DFT results

Ru5ZnGe4 (No. 123) / r2SCAN / magnetic moment 0.00 μB/formula unit
Ti2TaC2N (No. 194) / r2SCAN / total magnetic moment 0.00 μB per formula unit
NiMn2Se3 (No. 11) / r2SCAN+rVV10 / total magnetic moment per formula unit 0.00 μB
Pr2SnO2S3 (No. 62) / HSE06 (remark: 4f moments left out) / magnetic moment 0.00 μB/formula unit
CsTaF6 (No. 148) / r2SCAN+rVV10 / magnetic moment 0.00 μB/formula unit
Hg3Sb4Te4F28 (No. 2) / r2SCAN+rVV10 / magnetic moment 0.00 μB per formula unit
LaY2Co9 (No. 166) / r2SCAN / magnetic moment 12.08 μB/formula unit
BeGaPTe (No. 156) / r2SCAN+rVV10 / net moment 0.00 μB/formula unit
ReAu5 (Amm2) / HSE06 (remark: another spin order may be lower) / magnetic moment 2.79 μB per formula unit
Mo2Zn3B2 (No. 65) / r2SCAN+rVV10 / magnetic moment 0.00 μB per formula unit
Lu2Pd2Pb (No. 127) / r2SCAN+rVV10 / total magnetic moment 0.00 μB per formula unit
SrCaSe2 (No. 166) / r2SCAN+rVV10 / net moment per formula unit 0.00 μB
3R-MoS2 (No. 160) / r2SCAN+D4 / total magnetic moment 0.00 μB per formula unit
Sc2Te2Se (No. 44) / r2SCAN+rVV10 / magnetic moment 0.00 μB/formula unit
FeCoNi3 (No. 160) / LDA (remark: another spin order may be lower) / total spin moment 5.81 μB/formula unit
Na2NiMnO4 (No. 10) / r2SCAN+U / magnetic moment 1.00 μB/formula unit